brizziite (NaSbO3), 121Sb Mössbauer spectroscopy; r²SCAN; Sb isomer shift δ (vs. InSb): 7.83 mm/s; eQV_zz(Sb): -1.48 mm/s; EFG Vzz (Sb): 3.37 ×10²¹ V/m²; EFG asymmetry parameter η at the Sb site: 0.00
CsHgSbTe3 (space group Cmc21), 121Sb Mössbauer spectrum; r2SCAN+rVV10; Sb isomer shift δ (vs. InSb): -6.46 mm/s; eQV_zz(Sb): 1.03 mm/s; EFG Vzz (Sb): -2.35 ×10²¹ V/m²; EFG asymmetry parameter η at the Sb site: 0.34